Computed values

* BiO6SbTi (space group P-31c): r²SCAN formation energy per atom -2.09 eV atom⁻¹
* CuFeLi2O9Rh4 (space group P-6m2): r2SCAN+U atomic volume 10.4 Å³/atom
* Fe2O9PdSr3 (space group P-3m1): r2SCAN+U bulk elastic modulus 158 GPa
* antifluorite beryllium carbide, phosphorus atom occupying a carbon lattice site (P_C), under the most favorable growth conditions for the defect: r2SCAN with HSE06 band edges formation energy at the VBM for charge state +1 1.75 eV, formation energy at the VBM for charge state 0 3.65 eV